DFT results

Q: What does r2SCAN meta-GGA give for Ga$_3$PtAg$_{12}$ (space group Im-3m)?
A: The volume of the unit cell is 539.2 Å³ and the number of formula units Z is 2.

Task: estimate the GGA-PBEsol result for Ba2CaMgGe2 (space group Pmc21).
Answer: unit cell volume 356.1 Å³ and number of atoms in the cell 12